Calculated properties

## NiPtCo2 (space group I4/mmm)
PBEsol+DMFT results
Sommerfeld coefficient: 72.04 mJ/(mol K²)

## Hf4MoIr3 (space group I4/mmm)
PBEsol+DMFT results
Sommerfeld coefficient: 7.328 mJ/(mol K²)

## (10-10)-oriented AlTaTi surface (space group P63/mmc), 3.9-Å-thick slab
PBEsol+DMFT results
Sommerfeld coefficient: 9.903 mJ/(mol K²)

## Hf3Ru3GeSi2 (space group P-62m)
PBEsol+DMFT results
Sommerfeld coefficient: 9.207 mJ/(mol K²)

## A15 Nb3Si (space group Pm-3n)
PBEsol+DMFT results
Sommerfeld coefficient: 13.068 mJ/(mol K²)
experimental value: Sommerfeld coefficient 24 mJ/(mol K²) (A15)

## CoCaSb2 (space group P4/nmm), at 8 gigapascals
PBEsol+DMFT results
Sommerfeld coefficient: 13.496 mJ/(mol K²)

## (10-10)-oriented NiScLaP2 surface (space group P63mc), 6.9-Å-thick slab
PBEsol+DMFT results
Sommerfeld coefficient: 7.480 mJ/(mol K²)

## GaRuMnNb (space group F-43m)
PBEsol+DMFT results
Sommerfeld coefficient: 24.952 mJ/(mol K²)

## WMoGe4 (space group Cmmm), at 9 gigapascals
PBEsol+DMFT results
Sommerfeld coefficient: 2.448 mJ/(mol K²)

## (001)-oriented TiHfGe surface (space group I4/mmm), 14.7-Å-thick slab
PBEsol+DMFT results
Sommerfeld coefficient: 7.092 mJ/(mol K²)

## B2 ruthenium monosilicide (RuSi)
PBEsol+DMFT results
Sommerfeld coefficient: 0.602 mJ/(mol K²)

## delafossite PdRhO2, -0.8% uniaxial deformation along [0001]
PBEsol+DMFT results
Sommerfeld coefficient: 1.836 mJ/(mol K²)